Computed values

Crystal & Space group & Functional & Remark & Result \\
\hline
AuSn₂ & R3̄m & r2SCAN meta-GGA & - & elastic stiffness C11 92.7 GPa; elastic stiffness C12 74.0 GPa; elastic stiffness C13 61.0 GPa; elastic stiffness C33 77.2 GPa; elastic stiffness C44 20.7 GPa; elastic stiffness C14 -3.8 GPa \\
BeCdSn2As4 & I-4 & r²SCAN+rVV10 & - & elastic stiffness C16 -0.1 GPa \\
SrCaSi & Pnma & r2SCAN meta-GGA & - & elastic stiffness C11 64.9 GPa; elastic stiffness C12 18.6 GPa; elastic stiffness C13 19.7 GPa; elastic stiffness C22 72.1 GPa; elastic stiffness C23 29.9 GPa; elastic stiffness C33 63.0 GPa \\
RhCu5Al6 & Cmmm & r2SCAN meta-GGA & - & elastic stiffness C44 117 GPa; elastic stiffness C55 116 GPa; elastic stiffness C66 26.5 GPa \\
shimazakiite-4O (Ca₂B₂O₅) & - & r2SCAN meta-GGA & - & elastic stiffness C44 50.5 GPa; elastic stiffness C55 34.1 GPa; elastic stiffness C66 34.4 GPa \\
monoclinic WO₂ & - & r²SCAN+U & - & elastic stiffness C46 -5.7 GPa \\
GeVO4 & I-4 & r²SCAN+U & - & elastic stiffness C16 1.2 GPa \\
BaMnRuO₆ & P312 & r²SCAN+U & - & elastic stiffness C11 192 GPa; elastic stiffness C12 113 GPa; elastic stiffness C13 57.4 GPa; elastic stiffness C33 112 GPa; elastic stiffness C44 31.9 GPa; elastic stiffness C15 -20.9 GPa \\
HfRuAl & Cmcm & r2SCAN meta-GGA & - & elastic stiffness C44 74.8 GPa; elastic stiffness C55 115 GPa; elastic stiffness C66 56.7 GPa \\
TiBr3 & P-1 & r²SCAN+U+rVV10 & - & elastic stiffness C11 45.6 GPa; elastic stiffness C12 14.1 GPa; elastic stiffness C13 4.7 GPa; elastic stiffness C22 43.9 GPa; elastic stiffness C23 5.9 GPa; elastic stiffness C33 25.3 GPa \\
SrNi₃In₂ & P6/mmm & r2SCAN meta-GGA & - & elastic stiffness C11 139 GPa; elastic stiffness C12 47.9 GPa; elastic stiffness C13 67.3 GPa; elastic stiffness C33 202 GPa; elastic stiffness C44 52.2 GPa \\
La₆BO₆N₃ & Cmcm & r2SCAN meta-GGA & - & elastic stiffness C44 67.1 GPa; elastic stiffness C55 29.4 GPa; elastic stiffness C66 61.1 GPa \\
C₉H₁₀NO₉Tb & P1̄ & r²SCAN+rVV10 & - & elastic stiffness C11 26.4 GPa; elastic stiffness C12 16.1 GPa; elastic stiffness C13 11.9 GPa; elastic stiffness C22 34.2 GPa; elastic stiffness C23 13.7 GPa; elastic stiffness C33 73.4 GPa \\
FeCo₆ & I4/mmm & r2SCAN meta-GGA & - & elastic stiffness C11 291 GPa; elastic stiffness C12 161 GPa; elastic stiffness C13 162 GPa; elastic stiffness C33 287 GPa; elastic stiffness C44 156 GPa; elastic stiffness C66 156 GPa \\
SrAg₅Te₄ & Immm & r²SCAN+rVV10 & - & elastic stiffness C44 7.5 GPa; elastic stiffness C55 2.4 GPa; elastic stiffness C66 12.0 GPa \\
Pb3Sb2Te2S4 & R-3m & r²SCAN+rVV10 & - & elastic stiffness C11 88.6 GPa; elastic stiffness C12 23.5 GPa; elastic stiffness C13 25.4 GPa; elastic stiffness C33 50.0 GPa; elastic stiffness C44 26.7 GPa; elastic stiffness C14 -12.4 GPa \\
V₄Mo₃Al & P4/mmm & r2SCAN meta-GGA & - & elastic stiffness C11 312 GPa; elastic stiffness C12 183 GPa; elastic stiffness C13 149 GPa; elastic stiffness C33 333 GPa; elastic stiffness C44 51.7 GPa; elastic stiffness C66 102 GPa \\
BaSeF & C2/m & r²SCAN+rVV10 & - & elastic stiffness C44 22.6 GPa; elastic stiffness C55 32.4 GPa; elastic stiffness C66 25.2 GPa; elastic stiffness C15 0.0 GPa; elastic stiffness C25 -3.5 GPa; elastic stiffness C35 -0.5 GPa \\
BiCrTe₂ & R3̄m & r²SCAN+rVV10 & - & elastic stiffness C11 64.2 GPa; elastic stiffness C12 36.2 GPa; elastic stiffness C13 29.8 GPa; elastic stiffness C33 162 GPa; elastic stiffness C44 4.0 GPa; elastic stiffness C14 1.3 GPa \\
ScCrPd₄Ga₂ & P4/mmm & r2SCAN meta-GGA & - & elastic stiffness C11 169 GPa; elastic stiffness C12 141 GPa; elastic stiffness C13 128 GPa; elastic stiffness C33 194 GPa; elastic stiffness C44 74.4 GPa; elastic stiffness C66 75.2 GPa \\
CsBiF₆ & R3̄ & r2SCAN meta-GGA & - & elastic stiffness C11 31.1 GPa; elastic stiffness C12 9.2 GPa; elastic stiffness C13 3.8 GPa; elastic stiffness C33 31.7 GPa; elastic stiffness C44 2.8 GPa; elastic stiffness C14 -1.0 GPa \\
chalcopyrite BeGeN₂ & - & r2SCAN meta-GGA & - & elastic stiffness C11 337 GPa; elastic stiffness C12 142 GPa; elastic stiffness C13 142 GPa; elastic stiffness C33 362 GPa; elastic stiffness C44 207 GPa; elastic stiffness C66 205 GPa \\
LaRhAl₄Si₂ & P4/mmm & r2SCAN meta-GGA & - & elastic stiffness C11 181 GPa; elastic stiffness C12 68.7 GPa; elastic stiffness C13 66.1 GPa; elastic stiffness C33 191 GPa; elastic stiffness C44 70.5 GPa; elastic stiffness C66 36.4 GPa \\
ZrTiC & C2/m & r2SCAN meta-GGA & - & elastic stiffness C44 115 GPa; elastic stiffness C55 55.2 GPa; elastic stiffness C66 39.6 GPa; elastic stiffness C15 12.1 GPa; elastic stiffness C25 26.3 GPa; elastic stiffness C35 -40.5 GPa \\
La₇Pt₅ & C2/m & r2SCAN meta-GGA & - & elastic stiffness C44 4.8 GPa; elastic stiffness C55 15.0 GPa; elastic stiffness C66 25.6 GPa; elastic stiffness C15 -1.7 GPa; elastic stiffness C25 2.2 GPa; elastic stiffness C35 4.6 GPa \\
Zr6Zn23B & Fm-3m & r2SCAN meta-GGA & - & elastic stiffness C11 173 GPa; elastic stiffness C12 87.1 GPa; elastic stiffness C44 83.6 GPa \\
BaSrInWO6 & C2/c & r²SCAN+U & - & elastic stiffness C44 58.4 GPa; elastic stiffness C55 70.3 GPa; elastic stiffness C66 61.0 GPa; elastic stiffness C15 -4.9 GPa; elastic stiffness C25 2.3 GPa; elastic stiffness C35 1.7 GPa \\
PdPtCu2 & Cmmm & r2SCAN meta-GGA & - & elastic stiffness C44 101 GPa; elastic stiffness C55 58.8 GPa; elastic stiffness C66 100 GPa \\
Ca₆BiO₈ & Fm3̄m & r2SCAN meta-GGA & - & elastic stiffness C11 186 GPa; elastic stiffness C12 56.9 GPa; elastic stiffness C44 63.8 GPa \\
K₂NaInP₂ & Ibam & r²SCAN+rVV10 & - & elastic stiffness C44 11.1 GPa; elastic stiffness C55 24.8 GPa; elastic stiffness C66 13.8 GPa \\
Pd₄In & C2/m & r2SCAN meta-GGA & elastically unstable & elastic stiffness C44 21.3 GPa; elastic stiffness C55 41.4 GPa; elastic stiffness C66 42.5 GPa; elastic stiffness C15 20.0 GPa; elastic stiffness C25 -44.8 GPa; elastic stiffness C35 8.3 GPa \\
Sc₆GeP₂S₃ & C2/m & r2SCAN meta-GGA & - & elastic stiffness C44 88.7 GPa; elastic stiffness C55 60.1 GPa; elastic stiffness C66 57.9 GPa; elastic stiffness C15 14.9 GPa; elastic stiffness C25 -7.1 GPa; elastic stiffness C35 -6.1 GPa \\